Pb4Se3Te (Pmmm) by HSE12 → calculated band gap 0.7 eV
Cd3SSeTe (Imm2) by HSE06 → calculated band gap 1.4 eV
K2NiCl2F2 (C2/m) by HSE06 → calculated band gap 4.9 eV
Ra2ZrSnO6 (Fm-3m) by HSE06 → calculated band gap 5.5 eV
MgZn5S6 (P3m1) by HSE06 → calculated band gap 3.4 eV
half-Heusler MnNiSb by rVV10 → calculated band gap 0.0 eV; vs experiment: band gap = 0 eV (C1_b half-Heusler, metallic, no gap)
CeAsP4 (P2_1/m) by HSE06 → calculated band gap 0.6 eV
C21H15NO8 (P1) by HSE06 → calculated band gap 3.6 eV